First-principles data

Formula, Space group, System, Functional, Remark, Result
"P-4m2 Si3Ge(110) [diamond structure (100)] on I-42d ZnGeAs2(100), fit 2", -, -, HSE06 hybrid DFT, not checked against measurements, VBM of Si3Ge relative to ZnGeAs2 -0.37 eV; CBM of Si3Ge relative to ZnGeAs2 -0.57 eV
C10H18Br2N4S2Sn, P-1, "ε_[010] = -1.2%, uniaxial", r2SCAN+rVV10, doubtful: the cell's symmetry or starting geometry may have kept it from a lower structure, effective mass of electrons 3.12 m₀
Co3Ge, Fm-3m, "double counting: fixed, bands: r2scan, kelvin: 600", "r2SCAN+DMFT at 600 K with a fixed double counting, paramagnetic", -, DMFT spectral gap in the paramagnetic state 0.0 eV; largest screened local moment along one axis from paramagnetic DMFT 1.05 μB; maximum DMFT instantaneous local moment √⟨m_z²⟩ 1.62 μB
Ba4Ga3Si, Amm2, -, optB86b-vdW, -, cell volume per atom 33.3 Å³ per atom